crystal	symmetry	method	result
La6PdTe5	C2/m, #12	r2SCAN+rVV10	elastic stiffness constant C46 11.9 GPa
Al9CaIr2	P6/mmm, #191	r2SCAN meta-GGA	ε_2^inter(3 eV) 20; ε_2^inter(5 eV) 6.4